Calculated properties

Task: estimate the r2SCAN+rVV10 result for LuBi3O4Se2 (space group Cm).
Answer: E$_f$ -1.7 eV atom⁻¹

Task: estimate the r²SCAN result for Hf$_3$VN$_4$ (space group P4/mmm) (remark: doubtful: it includes the strain energy of another functional's geometry).
Answer: E$_f$ -1.8 eV atom⁻¹